formula  space group  case  method  remark  result
Sr2SiO4  Fddd  -  LDA  doubtful  directional harmonic mean hole mass ⟨1/m_h*⟩⁻¹ 2.147 m_0
GeMg2PSb3Si  P1  -  r²SCAN+D3(BJ)  -  directional harmonic mean hole mass ⟨1/m_h*⟩⁻¹ 0.221 m_0; highest phonon frequency at q = 0 for the cell used in the calculation 435.1 cm⁻¹; Mg2Si2PSb3–Mg2Ge2PSb3 mixing energy (C2 endmembers as reference) -0.727 meV per atom
Cs2NaNF6  Fm-3m  at 9 GPa  GGA-PBEsol  doubtful  directional harmonic mean hole mass ⟨1/m_h*⟩⁻¹ 6.179 m_0
Bi2SSe2  C2/m  -  TASK  -  directional harmonic mean hole mass ⟨1/m_h*⟩⁻¹ 0.495 m_0